Task: estimate the PET-MAD (a learned potential that was trained on r2SCAN), at its own relaxed structure and not DFT's result for B2 HfRu in Pm-3m.
Answer: unit cell volume 33.98 Å³ and number of atoms in the cell 2

Q: What does PBEsol give for As₄BeCdSn₂ in C2, monoclinic?
A: The unit cell volume is 397.1 Å³, the number of atoms in the cell is 16 and the volume per atom is 24.82 Å³.

Task: estimate the r²SCAN result for BaO₆PbSrTi in Pmm2, orthorhombic.
Answer: unit cell volume (10 atoms) 140.9 Å³ and volume per atom 14.09 Å³

Task: estimate the HSE06 result for BiO₉Ta₃ in P2₁/m, monoclinic.
Answer: unit cell volume 337.5 Å³, number of formula units Z 2 and volume per atom 12.98 Å³

Task: estimate the r2SCAN+rVV10 result for Fe₂LaSi in C2/m, monoclinic.
Answer: unit cell volume 148.6 Å³ and number of formula units Z 2

Q: What does SevenNet-l3i5 (machine-learned potential) give for Ir₅MgMo₄ in P4/mmm, tetragonal?
A: The unit cell volume is 152.9 Å³ and the number of formula units Z is 1.

Q: What does PBE give for GeNbPt in Pnma, orthorhombic?
A: The unit cell volume (12 atoms) is 195.6 Å³.

Task: estimate the MACE-MPA-0 (machine-learned potential) result for MgMn₂O₆Si in R3, rhombohedral (remark: not the ground state).
Answer: unit cell volume (hexagonal axes, Z = 3) 300.0 Å³ and volume per atom 10.00 Å³